PBEsol gives CdMnGeO4 (Imma) a magnetic moment of 0.00 μB per formula unit.
r²SCAN gives SbBO4 (I41/amd) a total spin moment per formula unit of 0.00 μB.
r2SCAN+U predicts that RbMnO2 (I-42d) has a net magnetic moment of 4.0 μB/formula unit.
vdW-DF-cx gives Mn2RhB2 (Cmmm) (remark: another spin order may be lower) a magnetic moment per formula unit of 5.53 μB.
PBE predicts that Hf9Os8Pd2 (I4/mmm) has a total moment μ_tot of 0.00 μB per formula unit.
r²SCAN gives CsKPd (Pnma) a net magnetic moment of 0.00 μB per formula unit.
N12 predicts that URhGa (P-62m) (remark: other calculations of this phase find no net moment) has a total spin moment of 1.91 μB/formula unit.
PBE gives IrNiCu (P3m1) (remark: another spin order may be lower) a total magnetic moment per formula unit of 0.66 Bohr magnetons.
HSE06 gives Rh3Co4 (Imm2) (remark: another spin order may be lower) a net magnetic moment of 11.33 μB per formula unit.
r2SCAN+U predicts that NiMnTeO6 (P312) has a net moment per formula unit of 5.00 μB.
r²SCAN predicts that Ca2MnSbO6 (C2/m) (remark: not the ground state) has a magnetic moment of 4.0 μB per formula unit.
r2SCAN+rVV10 gives Sr2MgP2 (P21/c) a total spin moment of 0.00 μB per formula unit.
r2SCAN+U predicts that CaCu3O4 (Pm-3n) has a total magnetic moment per formula unit of 0.00 μB.
PBEsol gives CrAu2Pd (P4/mmm) (remark: other calculations of this phase find no net moment) a net magnetic moment of 4.11 μB/formula unit.
r2SCAN+rVV10 predicts that CsInBr4 (Cmc21) has a total moment μ_tot of 0.00 μB per formula unit.
r²SCAN gives TiFe24Zn7 (Cm) (remark: the magnetic order is undecided) a total magnetic moment per formula unit of 62.42 Bohr magnetons.